Calculated properties

YFe2 (Fd-3m) by MS-B86bl => magnetic moment per formula unit 3.77 μB